indium gallium uranium chloride InGaUCl₆ (P3̄1c, No. 163)
functional: r²SCAN+U
μ_0M_s: 0.076 T

anti-Ruddlesden–Popper Ca4As2O (I4/mmm), electrons
functional: HSE06 + SOC
thermoelectric power (TEP) at 300 K with doping of 1e+18 per cubic centimetre: -361 uV/K
thermoelectric power (TEP) at 300 K with doping of 1e+19 per cubic centimetre: -175 uV/K
thermoelectric power (TEP) at 300 K with doping of 1e+20 per cubic centimetre: -51 uV/K

ScIBr (P21/m)
functional: r²SCAN+rVV10 shifted to the HSE06 gap
n∞: 3.19
ion-clamped dielectric constant: 10.2
optical constant n at 589 nm: 2.32
long-wavelength Δn: 1.956
optical anisotropy Δn (589 nm): 0.894
direct absorption onset at α = 1 μm⁻¹: 0.66 eV

CsK₂SbF₆ (R3, No. 146)
functional: r2SCAN
band gap Eg neglecting spin-orbit coupling (r2SCAN): 4.95 eV